Calculated properties

formula; space group; theory; remark; result
TcMo3C2; P21; r2SCAN; -; volume of the unit cell (12 atoms) 146.5 Å³
Sc2BiLaO6; Pmn21; PBEsol; -; "unit cell volume 260.9 Å³; number of formula units Z 2"
GeSb2Se2Te2; Imm2; PET-OMAD-S (machine-learned potential); -; "unit cell volume 398.2 Å³; number of atoms in the cell 14; volume per atom 28.44 Å³"
TaNbW6; Cmmm; BLYP; -; cell volume (16 atoms) 274.4 Å³
Hg4MgSSeTe3; Cm; r2SCAN; -; "cell volume V 628.7 Å³; number of formula units Z 2"
B4N3F3; P-62m; r²SCAN+rVV10; -; "volume of the conventional unit cell 96.00 Å³; number of formula units Z 1"
VNaSi2O6 pyroxene; -; PBEsol; -; unit cell volume (40 atoms) 425.2 Å³
Ga2Pt2ScSr; P-3m1; HSE06; -; cell volume V (Z = 1) 124.6 Å³
TiTaCu6; Pmm2; PBEsol; -; "unit cell volume 101.5 Å³; number of formula units Z 1; volume per atom 12.68 Å³"
ZnHg7Mg8Si16As32; I-4; r²SCANh; -; "unit cell volume 2991 Å³; number of formula units Z 2"
Ga5InAs5Sb; P3m1; HSE06; -; "volume of the conventional unit cell 297.9 Å³; number of formula units Z 1"
PtTiSi; F-43m; PBE; -; unit cell volume (12 atoms) 205.6 Å³
Pt2SnTaTe8; P2/m; r2SCAN; doubtful: it relaxed to a cell whose proportions differ from the given one's by over 8%; "volume of the conventional unit cell 353.9 Å³; number of formula units Z 1"
BiIF2; P3m1; r2SCAN; -; "unit cell volume (Z = 1) 95.28 Å³; volume per atom 23.82 Å³"
CrB3Se6; P63/m; r2SCAN; -; "unit cell volume 469.6 Å³; number of formula units Z 2"
bismuthinite (Bi2S3); -; r²SCAN+D3(BJ)-ATM; -; "conventional cell volume 504.5 Å³; number of atoms in the cell 20"